Simulation summary

With r²SCAN+U, we obtain for SrV(PO4)2 (space group P-1) an average spin moment per V atom including induced moments of 1 μB.